Calculated properties

Compound	Functional	Unit cell volume (Z = 4) [Å³]
cubic BAs	LDA	107.0